First-principles data

crystal, space group, theory, remark, result
ZrSn2SiO8, P3m1, rigid-ion Morse (force field), -, unit cell volume (12 atoms) 318.1 Å³; volume per atom 26.51 Å³
Fe2Ge, P63/mmc, MACE-MPA-0 (machine-learned potential), -, conventional cell volume 73.60 Å³; number of formula units Z 2; volume per atom 12.27 Å³
NbAlSr2O6, "Fm-3m, No. 225", MS-B86bl, -, cell volume V 483.4 Å³; number of formula units Z 4
Ta3V3GaGe, R3, PBEsol, -, unit cell volume (hexagonal axes) 361.0 Å³; number of atoms in the cell 24; volume per atom 15.04 Å³
Ga2Ni2ScLa, "P-3m1, No. 164", r²SCAN, -, unit-cell volume (Z = 1) 110.2 Å³
AlGa2InSe6, "Cm, No. 8", SevenNet-0 (machine-learned potential), doubtful: it relaxed to a cell whose proportions differ from the given one's by over 8%, conventional cell volume (20 atoms) 551.2 Å³; volume per atom 27.56 Å³
InSr4Ge3, "Pmm2, No. 25", r²SCAN, -, volume of the conventional unit cell (Z = 1) 245.5 Å³; volume per atom 30.69 Å³
RhAu2CuO4, "R-3m, No. 166", r²SCAN, -, cell volume (hexagonal axes) 296.2 Å³; number of formula units Z 3